Calculated properties

Within r²SCAN+U, Ag3UI2F6 (C2/m) is found to have a local magnetic moment on U of 0.88 Bohr magnetons.
Cs$_{2}$CrNp$_{2}$S$_{6}$ (C2/m) was studied in r²SCAN+rVV10, where its local magnetic moment on Cr equals 2.91 Bohr magnetons.
Rb$_{2}$MgUTe$_{4}$ (P2/m) was studied in r²SCAN+rVV10, where its local magnetic moment on U equals 2.22 Bohr magnetons.
Within r2SCAN, Sr$_{2}$CePaO$_{6}$ (P2$_{1}$/c) is found to have a local magnetic moment on Ce of 0.93 Bohr magnetons.
Within r2SCAN, epsilon carbide (Fe$_{3}$C) is found to have a local magnetic moment on Fe of 2.31 Bohr magnetons and a local magnetic moment on C of -0.18 Bohr magnetons.
Within r2SCAN, Tl$_{2}$Mn$_{2}$SnS$_{6}$ (C2/m) is found to have a local magnetic moment on Mn of 3.81 Bohr magnetons and a local magnetic moment on Sn of 0.04 Bohr magnetons.
Within r2SCAN, NiPt$_{3}$ (C2/m) is found to have a local magnetic moment on Ni of 1.14 Bohr magnetons.
Within r²SCAN+U+rVV10, Co$_{2}$PuI$_{8}$ (P$\bar{1}$) is found to have a local magnetic moment on Co of 2.53 Bohr magnetons and a local magnetic moment on Pu of 4.60 Bohr magnetons.
Within r2SCAN, Na2GdCl5 (Pnma) is found to have a local magnetic moment on Gd of 6.96 Bohr magnetons.
Within r2SCAN, Ta2FePd (P4/mmm) is found to have a local magnetic moment on Ta of -0.07 Bohr magnetons and a local magnetic moment on Fe of 1.59 Bohr magnetons.
Within r2SCAN, CaVMnP2 (I-4m2) is found to have a local magnetic moment on V of -1.33 Bohr magnetons, a local magnetic moment on Mn of 3.33 Bohr magnetons and a local magnetic moment on P of 0.03 Bohr magnetons.
NaLiPuCl$_{6}$ (P$\bar{3}$1c) was studied in r²SCAN+rVV10, where its local magnetic moment on Pu equals 3.85 Bohr magnetons.
Within r2SCAN, SrCa$_{2}$LaRu (P4/mmm) is found to have a local magnetic moment on Sr of 0.11 Bohr magnetons and a local magnetic moment on Ru of 0.16 Bohr magnetons.
Ni$_{3}$CuC (Pm$\bar{3}$m) was studied in r2SCAN, where its local magnetic moment on Ni equals 0.26 Bohr magnetons and its local magnetic moment on C equals 0.05 Bohr magnetons.
cerium bromide (P6$_{3}$/m) was studied in r²SCAN+U, where its local magnetic moment on Ce equals 1.00 Bohr magnetons.
KGdTe2O8 (Cmcm) was studied in r2SCAN, where its local magnetic moment on Gd equals 6.85 Bohr magnetons.